Simulation summary

Calculations on NaCaFeN$_2$ (space group P2$_1$2$_1$2$_1$, no. 19) with r2SCAN meta-GGA yield a volume of the conventional unit cell of 273.4 Å³, a number of formula units Z of 4 and a volume per atom of 13.67 Å³.
Calculations on rock-salt SnTe with DFT (PBE) yield a conventional cell volume (8 atoms) of 263.7 Å³.
Calculations on π-SmBO3 (space group C2/c) with r2SCAN meta-GGA yield a volume of the conventional unit cell (Z = 12) of 693.6 Å³.
Calculations on Sn5S6 (space group C2/m) with r2SCAN+rVV10 yield a unit cell volume (Z = 2) of 534.6 Å³.
Calculations on Sc4RhIr2 (space group R-3m) with r2SCAN meta-GGA yield a volume of the conventional unit cell (hexagonal axes, 21 atoms) of 390.0 Å³ and a volume per atom of 18.57 Å³.
Calculations on Nb$_2$FeAl$_3$ (space group P6$_3$/mmc, no. 194) with r2SCAN meta-GGA yield a unit cell volume of 181.2 Å³ and a number of formula units Z of 2.
Calculations on BiSbSeTe$_2$ (space group R3m, no. 160) with PBE+D3(BJ) yield a unit cell volume (hexagonal axes, 15 atoms) of 460.5 Å³.
With r2SCAN+rVV10, we obtain for BaSb$_2$O$_4$ (space group C2/c, no. 15) a volume of the unit cell of 483.8 Å³ and a number of atoms in the cell of 28.
With r2SCAN meta-GGA, we obtain for V$_2$Rh$_3$Ir$_3$ (space group P$\bar{6}$m2, no. 187) a unit-cell volume of 108.8 Å³ and a number of atoms in the cell of 8.
With DFT-LDA, we obtain for Zr3SSeTe4 (space group P3m1) a unit cell volume (Z = 1) of 234.7 Å³.
With DFT (PBE), we obtain for TaNbN (space group P4/nmm) a volume of the conventional unit cell (6 atoms) of 79.98 Å³ and a volume per atom of 13.33 Å³.
Calculations on K$_2$ZnSiS$_4$ (space group I$\bar{4}$, no. 82) with PET-OMAD-S (machine-learned potential) yield a cell volume V of 382.9 Å³ and a number of formula units Z of 2.
With DFT-LDA, we obtain for LaPtNiSn (space group R3m) a unit cell volume (hexagonal axes) of 244.6 Å³ and a number of atoms in the cell of 12.
With r2SCAN meta-GGA, we obtain for Pd5P (space group C2/m) a unit cell volume of 355.5 Å³, a number of atoms in the cell of 24 and a volume per atom of 14.81 Å³.
Calculations on In3AlSb4 (space group Pm) with r2SCAN meta-GGA yield a volume of the conventional unit cell of 269.4 Å³ and a number of formula units Z of 1.
Calculations on C$_2$H$_6$Cu (space group P2$_1$/c, no. 14) with rVV10 yield a unit cell volume of 295.8 Å³ and a number of formula units Z of 4.